r2SCAN gives Cs₃NaPd₂C₄ in Cm a unit-cell volume (20 atoms) of 544.0 Å³ and a volume per atom of 27.20 Å³.

PBEsol predicts that K₅AgO₂Po in P4/mmm has a unit-cell volume of 268.7 Å³ and a number of atoms in the cell of 9.

HSE06 gives Rh₄Pt in I4/m a unit-cell volume of 138.1 Å³ and a number of formula units Z of 2.

LDA predicts that B₅N₂P₂As in Imm2 has a unit-cell volume of 184.7 Å³, a number of formula units Z of 2 and a volume per atom of 9.236 Å³.

r2SCAN predicts that LaAs2P in Pm has a unit-cell volume (4 atoms) of 95.09 Å³.

HSEsol predicts that CdZnSiGeAs4 in I-4 has a unit-cell volume (16 atoms) of 363.8 Å³ and a volume per atom of 22.74 Å³.

r2SCAN gives WAlC₂ in P-6m2 a unit-cell volume of 40.88 Å³ and a number of atoms in the cell of 4.

TM predicts that Zr₂FeN in P6₃/mmc has a unit-cell volume (8 atoms) of 117.4 Å³ and a volume per atom of 14.68 Å³.